Calculated properties

Ra₂GdCu₂CoO₇ [Pmmm, #47] was studied in r2SCAN+U, where its net magnetic moment equals 0.00 μB/formula unit.
Within DFT-r2SCAN, Ba7AgAl17Se32 [P1] is found to have a net magnetic moment of 0.00 μB/formula unit.
ThFe₂Co₃ [Cmmm, #65] was studied in DFT-r2SCAN, where its net magnetic moment equals 8.95 μB/formula unit.
Within DFT-r2SCAN, Ag₆PdCl₈ [Fm3̄m, #225] is found to have a net magnetic moment of 0.00 μB/formula unit.
low quartz (SiO₂) was studied in DFT-r2SCAN, where its net magnetic moment equals 0.00 μB/formula unit.
Pt4CoNi5 [P4/mmm] was studied in DFT-PBEsol (remark: another spin order may be lower), where its net magnetic moment equals 6.33 μB/formula unit.
Within DFT-PBEsol, Cd₃MnS₄ [Pmm2, #25] is found to have a net magnetic moment of 0.00 μB/formula unit.
Within r2SCAN+rVV10, BaCaCl₈ [P2/m, #10] is found to have a net magnetic moment of 0.00 μB/formula unit.
VWS₄ [P6̄m2, #187] was studied in DFT (LDA), where its net magnetic moment equals 0.00 μB/formula unit.
TcAl3 [Immm] was studied in r2SCAN+rVV10 (remark: the magnetic order is undecided), where its net magnetic moment equals 0.00 μB/formula unit.
Within DFT (LDA), Ru₃Co₅ [Cmmm, #65] is found to have a net magnetic moment of 4.58 μB/formula unit.
NaCrMo2O8 [C2/c] was studied in DFT-r2SCAN, where its net magnetic moment equals 0.00 μB/formula unit.
Within DFT-r2SCAN, ScHf8N11 [Cm] is found to have a net magnetic moment of 0.00 μB/formula unit.
thortveitite-type Mg₂As₂O₇ [C2/m, #12] was studied in DFT-r2SCAN, where its net magnetic moment equals 0.00 μB/formula unit.
Within r2SCAN+U, 2H delafossite CuCrO₂ is found to have a net magnetic moment of 0.00 μB/formula unit.
Within r2SCAN+rVV10, BaLa₂O₄ [Fd3̄m, #227] is found to have a net magnetic moment of 0.00 μB/formula unit.
Mg₂InAlO₅ [Cmcm, #63] was studied in DFT-r2SCAN, where its net magnetic moment equals 0.00 μB/formula unit.
Bi₂Mn₂Ru₃O₁₃ [Cm, #8] was studied in DFT-r2SCAN, where its net magnetic moment equals 0.00 μB/formula unit.
CuMg₂WO₆ [P1, #1] was studied in DFT-r2SCAN, where its net magnetic moment equals 0.00 μB/formula unit.
Within r2SCAN+U, K₂CoPdF₆ [P4/mmm, #123] is found to have a net magnetic moment of 0.00 μB/formula unit.
Within DFT-r2SCAN, Sb3Te2 [P-3m1] is found to have a net magnetic moment of 0.00 μB/formula unit.
EuPd₂C₂ [Fddd, #70] was studied in PBE+U (remark: another spin order may be lower), where its net magnetic moment equals 7.04 μB/formula unit.
Co₂GaGe [Fm3̄m, #225] was studied in HSEsol, where its net magnetic moment equals 1.74 μB/formula unit.
Fe₂SnSe₅ [P2₁/c, #14] was studied in r2SCAN+rVV10, where its net magnetic moment equals 0.00 μB/formula unit.